Computed values

Q: What does DFT (r2SCAN) give for Ta8Ba20O39 (C2)?
A: The elastic tensor component C44 is 42.2 GPa, the elastic tensor component C55 is 56.4 GPa, the elastic tensor component C66 is 39.8 GPa, the elastic tensor component C15 is 3.2 GPa, the elastic tensor component C25 is -0.2 GPa and the elastic tensor component C35 is 4.3 GPa.